At the LDA level, Hf2ZrO (Cc) shows a total magnetic moment per formula unit of 0.00 μB. At the r²SCAN+rVV10 level, triclinic NaAgP₆O₁₆ (P1, triclinic) shows a net moment of 0.00 μB/formula unit. According to GGA-PBEsol, rhombohedral SrReF₆ (R3̄m, rhombohedral) (remark: another spin order may be lower) has a net moment per formula unit of 3.00 μB. According to r²SCAN, rhombohedral LiSbO₃ (R3̄, rhombohedral) has a total spin moment of 0.00 μB/formula unit. According to r²SCAN, NaPbFe2F9 (C2/c) has a magnetic moment of 0.00 μB per formula unit. According to r²SCAN, Heusler MnCo₂Ge has a total spin moment of 5.03 μB/formula unit. At the HSE level, tetragonal CuBS₂ (I4̄2d, tetragonal) shows a net moment per formula unit of 0.00 μB. According to GGA-PBEsol, orthorhombic Lu₂TiNbO₇ (Cmcm, orthorhombic) (remark: another spin order may be lower) has a magnetic moment of 1.00 μB per formula unit.